{"compound": "monoclinic Ba2C3", "space_group": "C2/m, #12", "method": "a learned potential, on a structure that the potential relaxed and DFT didn't", "MLIP-relaxed volume (no DFT relaxation) [A^3/atom]": 20.17, "E_f (MLIP energy and geometry, not DFT-relaxed) [eV/atom]": -0.097, "ΔE_MLIP vs. competing phases (MLIP-relaxed, not DFT-relaxed) [meV/atom]": 40}
{"compound": "BaLaNiRhC4", "space_group": "P41", "method": "a learned potential, on a structure that the potential relaxed and DFT didn't", "MLIP-relaxed volume (no DFT relaxation) [A^3/atom]": 15.09, "E_f (MLIP energy and geometry, not DFT-relaxed) [eV/atom]": -0.234, "ΔE_MLIP vs. competing phases (MLIP-relaxed, not DFT-relaxed) [meV/atom]": 77}